Ir4La2MgP3 (space group P-4m2, tetragonal) / DFT (r2SCAN) / plasma frequency 2.95 eV / Fermi-surface rms average of v_F 4.18 ×10⁵ m/s / bulk resistivity × electron mean free path 24.7 ×10⁻¹⁶ Ω m² / lowest Drude plasma frequency 2.74 eV / highest plasma frequency ω_p in any direction 3.05 eV / best-axis ρλ 23.5 ×10⁻¹⁶ Ω m²
AsBi3La6Te2 (space group C2/m, monoclinic) / r²SCAN+rVV10 / plasma frequency 3.09 eV / Fermi-surface rms average of v_F 5.78 ×10⁵ m/s / bulk resistivity × electron mean free path 31.0 ×10⁻¹⁶ Ω m² / lowest Drude plasma frequency 3.06 eV / highest plasma frequency ω_p in any direction 3.12 eV / best-axis ρλ 30.0 ×10⁻¹⁶ Ω m²
As3CoMn3Ru2 (space group Amm2, orthorhombic) / DFT (r2SCAN) / plasma frequency 2.62 eV / Fermi-surface rms average of v_F 3.19 ×10⁵ m/s / bulk resistivity × electron mean free path 25.0 ×10⁻¹⁶ Ω m² / lowest Drude plasma frequency 2.01 eV / highest plasma frequency ω_p in any direction 3.36 eV / best-axis ρλ 16.4 ×10⁻¹⁶ Ω m²
CoFe6Ge (space group P4/mmm, tetragonal) / DFT (r2SCAN) / plasma frequency 5.25 eV / Fermi-surface rms average of v_F 4.69 ×10⁵ m/s / bulk resistivity × electron mean free path 11.1 ×10⁻¹⁶ Ω m² / lowest Drude plasma frequency 5.15 eV / highest plasma frequency ω_p in any direction 5.42 eV / best-axis ρλ 11.0 ×10⁻¹⁶ Ω m²
FeTa2V3 (space group R-3m, rhombohedral) / DFT (r2SCAN) / plasma frequency 2.82 eV / Fermi-surface rms average of v_F 2.36 ×10⁵ m/s / bulk resistivity × electron mean free path 15.7 ×10⁻¹⁶ Ω m² / lowest Drude plasma frequency 2.16 eV / highest plasma frequency ω_p in any direction 3.10 eV / best-axis ρλ 13.4 ×10⁻¹⁶ Ω m²
Ag2BaMgZn2 (space group P-3m1, trigonal) / DFT (r2SCAN) / plasma frequency 5.20 eV / Fermi-surface rms average of v_F 7.14 ×10⁵ m/s / bulk resistivity × electron mean free path 14.2 ×10⁻¹⁶ Ω m² / lowest Drude plasma frequency 2.63 eV / highest plasma frequency ω_p in any direction 6.09 eV / best-axis ρλ 11.0 ×10⁻¹⁶ Ω m²
GaRh2Zn5 (space group Pbam, orthorhombic) / DFT (r2SCAN) / plasma frequency 5.29 eV / Fermi-surface rms average of v_F 6.38 ×10⁵ m/s / bulk resistivity × electron mean free path 11.9 ×10⁻¹⁶ Ω m² / lowest Drude plasma frequency 4.92 eV / highest plasma frequency ω_p in any direction 5.82 eV / best-axis ρλ 10.5 ×10⁻¹⁶ Ω m²
Au4Ca3Ga4 (space group Immm, orthorhombic) / DFT (r2SCAN) / plasma frequency 5.03 eV / Fermi-surface rms average of v_F 6.98 ×10⁵ m/s / bulk resistivity × electron mean free path 14.4 ×10⁻¹⁶ Ω m² / lowest Drude plasma frequency 3.66 eV / highest plasma frequency ω_p in any direction 5.84 eV / best-axis ρλ 11.0 ×10⁻¹⁶ Ω m²
Ga2MnSc3 (space group Cmmm, orthorhombic) / DFT (r2SCAN) / plasma frequency 4.10 eV / Fermi-surface rms average of v_F 4.17 ×10⁵ m/s / bulk resistivity × electron mean free path 13.3 ×10⁻¹⁶ Ω m² / lowest Drude plasma frequency 3.96 eV / highest plasma frequency ω_p in any direction 4.22 eV / best-axis ρλ 12.3 ×10⁻¹⁶ Ω m²
CoFe2Rh6 (space group Fmmm, orthorhombic) / DFT (r2SCAN) / plasma frequency 4.35 eV / Fermi-surface rms average of v_F 2.89 ×10⁵ m/s / bulk resistivity × electron mean free path 8.64 ×10⁻¹⁶ Ω m² / lowest Drude plasma frequency 2.82 eV / highest plasma frequency ω_p in any direction 5.18 eV / best-axis ρλ 6.42 ×10⁻¹⁶ Ω m²
PdSi3Y2 (space group Imm2, orthorhombic) / DFT (r2SCAN) / plasma frequency 3.78 eV / Fermi-surface rms average of v_F 4.82 ×10⁵ m/s / bulk resistivity × electron mean free path 18.1 ×10⁻¹⁶ Ω m² / lowest Drude plasma frequency 3.47 eV / highest plasma frequency ω_p in any direction 4.13 eV / best-axis ρλ 14.7 ×10⁻¹⁶ Ω m²
Co2Ir (space group P6/mmm, hexagonal) / DFT (r2SCAN) / plasma frequency 5.36 eV / Fermi-surface rms average of v_F 4.83 ×10⁵ m/s / bulk resistivity × electron mean free path 9.28 ×10⁻¹⁶ Ω m² / lowest Drude plasma frequency 4.58 eV / highest plasma frequency ω_p in any direction 6.65 eV / best-axis ρλ 6.86 ×10⁻¹⁶ Ω m²
antiperovskite BPbSc3 / DFT (r2SCAN) / plasma frequency 1.34 eV / Fermi-surface rms average of v_F 2.43 ×10⁵ m/s / bulk resistivity × electron mean free path 71.5 ×10⁻¹⁶ Ω m²
Ga2Rh3Zn (space group P-3m1, trigonal) / DFT (r2SCAN) / plasma frequency 4.92 eV / Fermi-surface rms average of v_F 7.56 ×10⁵ m/s / bulk resistivity × electron mean free path 17.7 ×10⁻¹⁶ Ω m² / lowest Drude plasma frequency 4.18 eV / highest plasma frequency ω_p in any direction 5.25 eV / best-axis ρλ 16.0 ×10⁻¹⁶ Ω m²
IrNi2Rh3 (space group P4/mmm, tetragonal) / DFT (r2SCAN) / plasma frequency 5.94 eV / Fermi-surface rms average of v_F 4.17 ×10⁵ m/s / bulk resistivity × electron mean free path 6.26 ×10⁻¹⁶ Ω m² / lowest Drude plasma frequency 4.00 eV / highest plasma frequency ω_p in any direction 6.70 eV / best-axis ρλ 4.88 ×10⁻¹⁶ Ω m²
Mg2Ni2Sn (space group C2/c, monoclinic) / DFT (r2SCAN) / plasma frequency 4.24 eV / Fermi-surface rms average of v_F 4.83 ×10⁵ m/s / bulk resistivity × electron mean free path 14.7 ×10⁻¹⁶ Ω m² / lowest Drude plasma frequency 3.60 eV / highest plasma frequency ω_p in any direction 5.05 eV / best-axis ρλ 11.6 ×10⁻¹⁶ Ω m²